Computed values

crystal, symmetry, system, functional, remark, result
Ni3Pd3InSn, Pm, biaxially strained by +1% in the (010) plane, PBEsol+DMFT, -, largest long-lived d-shell local moment in the paramagnetic state 0.262 Bohr magnetons; maximum instantaneous local moment of a d shell 1.007 Bohr magnetons; quasiparticle mass renormalisation 1.813
manganese bismuth telluride, R-3m, -, optB88-vdW, -, C33 38.4 GPa; C44 20.2 GPa; C66 20.6 GPa
YRh2Pt, C2/m, "neutral Y vacancy (20-fold site), 36-atom cell, from the pure elements", PBEsol, -, ΔE_f 5.91 eV
Mo2Pt, I4_1/amd, -, r²SCAN, -, orbital-resolved DOS at E_F for Mo 4d (eV⁻¹ per Mo atom) 0.97; orbital-resolved DOS at E_F for Pt 5d (eV⁻¹ per Pt atom) 0.49
half-Heusler TiRhSb, -, "(100) surface, Rh termination above TiSb, from the bulk band edges", HSE06, -, surface electron affinity (EA) 3.11 eV
Ir3RhAl4, I4/mmm, "(100) surface, 6.3 Å slab", HSE06, doubtful: it includes the strain energy of another functional's geometry, surface energy γ 2.25 J/m²
KYHfTiO6, F-43m, P = 2 GPa, QSGW, -, theoretical E_gap 4.90 eV
indium orthoarsenate, Cmcm, -, optB88-vdW, -, electron effective mass m* 0.27 m₀
Fr2CrBr4, I4/mmm, -, r²SCAN+U+rVV10, -, electric field gradient (EFG) V_zz at francium nuclei 0.67 ×10²¹ V/m²; EFG asymmetry (Fr) 0.00; electric field gradient (EFG) V_zz at chromium nuclei 4.31 ×10²¹ V/m²; EFG asymmetry (Cr) 0.00; Cr quadrupolar coupling constant C_Q (absolute value) 15.6 MHz; highest NQR transition frequency for Cr 7.82 MHz
TlCuZrF7, Cmcm, -, r²SCAN+U, -, ΔH_f -2.99 eV atom⁻¹
Zr6Nb2O17, C2, -, HSE06, -, theoretical min. direct gap 4.55 eV
LaAgMgFeO6, Pc, -, r²SCAN+U, -, electric field gradient (EFG) V_zz at magnesium nuclei -0.78 ×10²¹ V/m²; EFG asymmetry (Mg) 0.57; Mg quadrupolar coupling constant C_Q (absolute value) 3.77 MHz; highest NQR transition frequency for Mg 1.07 MHz; electric field gradient (EFG) V_zz at iron nuclei -5.09 ×10²¹ V/m²; EFG asymmetry (Fe) 0.19
Mn2CoAu, P4/mmm, -, r²SCAN, -, avg. Bader charge (Mn) 0.68 e; avg. Bader charge (Co) -0.41 e; avg. Bader charge (Au) -0.96 e
Sc2TiS4, C2/m, -, r²SCAN, -, electric field gradient (EFG) V_zz at scandium nuclei -0.66 ×10²¹ V/m²; EFG asymmetry (Sc) 0.32; Sc quadrupolar coupling constant C_Q (absolute value) 3.52 MHz; highest NQR transition frequency for Sc 0.746 MHz; electric field gradient (EFG) V_zz at titanium nuclei -4.21 ×10²¹ V/m²; EFG asymmetry (Ti) 0.50
TiOsSi, Ima2, -, r²SCAN, -, ΔH_f -0.84 eV atom⁻¹
Sc5AgAu4, P4/mmm, -, r²SCAN, -, density of electronic states at ε_F 0.61 per eV per atom